Calculated properties

Ta2CrB2 (P4/mbm); PBEsol; average volume per atom: 11 Å3/atom